First-principles data

At the r²SCAN+rVV10 level, Li₂CaCeF₈ (I-4) shows a total spin moment of 0.00 μB/formula unit.

According to r²SCAN+U, LiCr(CO3)(SO4) (P21) has a total spin moment of 0.00 μB/formula unit.